First-principles data

crystal, space group, functional, volume of the conventional unit cell [Å³], number of formula units Z
LiMg₂AlGe₂, P4̄m2, DFT-r2SCAN, 117.8, 1